{"formula": "thenardite-type Cd2SiO4", "xc": "r²SCANh", "ΔEf [eV atom⁻¹]": -2.09}